Simulation summary

With r²SCAN+rVV10, we obtain for YMnInTe$_{3}$ (space group #11) a nearest-neighbour Mn–Te distance of 2.70 Å, a nearest-neighbour Y–Te distance of 3.05 Å and a nearest-neighbour In–Te distance of 3.29 Å. With DFT-HSE06, we obtain for InAlF$_{6}$ (space group #148) a calculated smallest direct gap of 7.79 eV and a calculated E$_{g}$^SOC of 7.74 eV. With r²SCAN+U+rVV10 shifted to the HSE06 gap, we obtain for C4H8O8V (space group Aea2) a n$_{∞}$ of 1.61, an electronic dielectric constant of 2.61, a real part of the complex refractive index at 589 nm of 1.63, a long-wavelength refractive-index anisotropy of 0.223, a birefringence Δn at 589 nm of 0.236 and a V-number of 49. Calculations on Ba$_{2}$Nb$_{2}$O$_{7}$ (space group #2) with DFT-HSE06 yield a calculated smallest direct gap of 6.07 eV. With r²SCAN+U, we obtain for CaCoF$_{6}$ (space group #148) a Co 3d orbital occupancy per atom of 6.6, a barycentre of the filled part of the Co 3d band referenced to the valence band edge E$_{v}$ of -3.46 eV, a F 2p orbital occupancy per atom of 5.6 and a barycentre of the filled part of the F 2p band referenced to the valence band edge E$_{v}$ of -2.01 eV. With DFT-r2SCAN, we obtain for amorphous FeZrB (atomic ratio Fe:Zr:B = 68:6:26) (remark: a learned potential made the glass) a density of 7.150 g/cm^3 and an energy of formation ΔE$_{f}$ of -0.036 eV atom⁻¹. With r²SCAN + spin-orbit coupling, we obtain for KNa$_{2}$MnS$_{4}$ (space group #121) an orbital moment of Mn for c-axis magnetisation of -0.006 μB and a manganese orbital moment m$_{orb}$ for S ∥ a of -0.009 μB. Calculations on BaCu$_{2}$F$_{8}$ (space group #5) with DFT-r2SCAN yield an elastic constant C$_{11}$ of 66.3 GPa, an elastic constant C$_{12}$ of 15.1 GPa, an elastic constant C$_{13}$ of 28.4 GPa, an elastic constant C$_{22}$ of 42.3 GPa, an elastic constant C$_{23}$ of 25.3 GPa and an elastic constant C$_{33}$ of 48.1 GPa. With DFT-r2SCAN, we obtain for Bi4CrS7 (space group C2/m) a logarithmic derivative of the magnetic moment with respect to volume of 0.07 and a bulk modulus under hydrostatic loading of 38.2 GPa. Calculations on Mg$_{2}$CdTeSe$_{2}$ (space group #36) with r²SCAN and r²SCAN+rVV10 yield a largest linear electro-optic coefficient of 1.52 pm/V, a maximum n³r of 18.2 pm/V and a largest n³r divided by the dielectric constant along the field of 2.20 pm/V. With DFT-HSE06, we obtain for ScPtNiGa (space group #186) (remark: doubtful: it includes the strain energy of another functional's geometry) a ΔE$_{f}$ of -0.9 eV atom⁻¹. With r²SCAN and r²SCAN+rVV10, we obtain for boron nitride (space group #187) (remark: signs depend on the cell's orientation) a r22 (ionic) of 1.22 pm/V. With DFT-PBEsol, we obtain for ReIr$_{8}$ (space group #139) a volume per atom of 14 A^3/atom. Calculations on the (10$\bar{1}$) Na$_{3}$BiO$_{4}$ surface (space group #13) with DFT-r2SCAN yield a valence band maximum below the vacuum level of 5.5 eV. Calculations on TaNi$_{3}$ (space group #59) (+2% [100] uniaxial strain, lateral dimensions fixed) with SevenNet-l3i5 (machine-learned potential) yield an elastic strain energy of 4.194 meV per atom and a σ$_{uniaxial}$ (tensile > 0) of 5.363 GPa. With r²SCAN+rVV10, we obtain for La$_{3}$AlVSe$_{7}$ (space group #173) (at a temperature of 600 K) a lattice thermal conductivity along the a axis within a single 100 nm grain of 0.60 W m-1 K-1, a b-axis lattice thermal conductivity of a single 100 nm grain of 0.60 W m-1 K-1 and a single-grain lattice thermal conductivity κ$_{l}$ (c axis, 100 nm grain) of 0.89 W m-1 K-1. Calculations on CdMoN$_{2}$ (space group #186) (uniaxial strain ε = -1.5% along [0001]) with DFT-r2SCAN (remark: doubtful) yield an elastic strain energy of 3.513 meV per atom. With r²SCAN+DMFT at 600 K with a fixed double counting, paramagnetic, we obtain for ScMo$_{3}$Mn$_{8}$Al$_{6}$C$_{6}$ (space group #8) (double counting: fixed, bands: r2scan, kelvin: 600) a calculated paramagnetic-phase band gap from dynamical mean-field theory of 0.0 eV, a maximum persistent local magnetic moment along one axis in the paramagnetic state (DMFT) of 1.10 μB and a largest equal-time local moment along one axis in DMFT of 2.22 μB. Calculations on ZrPdAuAl (space group P63mc) with DFT-r2SCAN yield an imaginary part of the dielectric constant due to interband transitions at 0.5 eV of 13, an imaginary part of the dielectric constant due to interband transitions at 0.75 eV of 26, an imaginary part of the dielectric constant due to interband transitions at 1 eV of 32, an imaginary part of the dielectric constant due to interband transitions at 1.25 eV of 20, an imaginary part of the dielectric constant due to interband transitions at 1.5 eV of 12 and an imaginary part of the dielectric constant due to interband transitions at 2 eV of 14. With r²SCAN+U, we obtain for MnP3O9 (space group Cc) a shear modulus G of 30.1 GPa, a Young's modulus (Y) of 75.0 GPa, a ν of 0.25, a density of 2.68 g/cm^3, a bulk modulus under hydrostatic loading of 47.9 GPa and an A$_{U}$ of 1.5. Calculations on a MnIr(110) (P4/mmm)/GdNbO$_{4}$(010) (C2/c) stack with r²SCAN+rVV10 with HSE06 band edges (remark: this method failed a lab check: a barrier's change between two metals on one substrate; 4f levels left out) yield an electron barrier height of 0.845 eV and a hole barrier height of 4.34 eV. With r²SCAN with HSE06 band edges, we obtain for Ba vacancy in Ba2(BO3)Br (space group P-3m1) (site 2d at 1/3 2/3 0.07, in the growth that favours it most) (remark: further charges may be stable) an energy of formation for net charge -1 with the electron chemical potential at the VBM of 3.17 eV and an energy of formation for net charge -2 with the electron chemical potential at the VBM of 4.66 eV. Calculations on ZnS(110) (F$\bar{4}$3m) with a Na$_{2}$S$_{5}$(011) (Pnma) overlayer with r²SCAN+rVV10 yield a W$_{sep}$ of 0.20 J m⁻², a shortest interfacial contact distance of 2.54 Å and an interface dipole (ID) of -0.50 eV. With DFT-r2SCAN, we obtain for YRh$_{2}$Bi$_{2}$ (space group #59) a density of 10.5 g/cm^3.